Simulation summary

Task: estimate the r2SCAN meta-GGA result for cubic Laves phase LaNi2.
Answer: electrical resistivity due to phonon scattering at 300 K in the direction of highest conductivity, calculated with r²SCAN 32.98 micro-ohm cm

Q: What does r2SCAN meta-GGA give for B2 Pd5 in C2/c?
A: The electrical resistivity due to phonon scattering at 300 K in the direction of highest conductivity, calculated with r²SCAN is 17.51 micro-ohm cm.

Task: estimate the r2SCAN meta-GGA result for Ir1 O2 Pt1 in R-3m.
Answer: electrical resistivity due to phonon scattering at 300 K in the direction of highest conductivity, calculated with r²SCAN 7.04 micro-ohm cm, resistivity anisotropy ρ_max/ρ_min (r2SCAN) 97.35, Ziman resistivity ρe-ph at T = 77 K (r²SCAN) 2.34 micro-ohm cm, phonon-limited temperature coefficient of resistivity α (r2SCAN, 300 K) 0.342 % per K, electron momentum relaxation time at 300 K (Drude model) 29.2 fs and intraband plasma energy at the r2SCAN level 4.00 eV

Task: estimate the r2SCAN meta-GGA result for As1 Sc4 Te3 in Cmmm.
Answer: electrical resistivity due to phonon scattering at 300 K in the direction of highest conductivity, calculated with r²SCAN 36.95 micro-ohm cm

Task: estimate the r2SCAN meta-GGA result for Ba3 Na1 O2 in P21/m (remark: relaxed again into space group Cmcm).
Answer: electrical resistivity due to phonon scattering at 300 K in the direction of highest conductivity, calculated with r²SCAN 67.41 micro-ohm cm

Task: estimate the r2SCAN meta-GGA result for Cd1 Hf2 N1 in P63/mmc.
Answer: electrical resistivity due to phonon scattering at 300 K in the direction of highest conductivity, calculated with r²SCAN 19.58 micro-ohm cm, resistivity anisotropy ρ_max/ρ_min (r2SCAN) 1.99, Ziman resistivity ρe-ph at T = 77 K (r²SCAN) 3.85 micro-ohm cm, phonon-limited temperature coefficient of resistivity α (r2SCAN, 300 K) 0.380 % per K, Drude relaxation time at 300 K (r2SCAN) 12.3 fs and intraband plasma energy at the r2SCAN level 4.12 eV

Q: What does r2SCAN meta-GGA give for PrSn2 in Cmmm?
A: The electrical resistivity due to phonon scattering at 300 K in the direction of highest conductivity, calculated with r²SCAN is 24.42 micro-ohm cm.

Task: estimate the r2SCAN meta-GGA result for Ni5 Sb1 Te2 in I4/mmm.
Answer: electrical resistivity due to phonon scattering at 300 K in the direction of highest conductivity, calculated with r²SCAN 20.17 micro-ohm cm, resistivity anisotropy ρ_max/ρ_min (r2SCAN) 11.14, Ziman resistivity ρe-ph at T = 77 K (r²SCAN) 5.22 micro-ohm cm, phonon-limited temperature coefficient of resistivity α (r2SCAN, 300 K) 0.354 % per K, Drude relaxation time at 300 K (r2SCAN) 11.5 fs and intraband plasma energy at the r2SCAN level 3.83 eV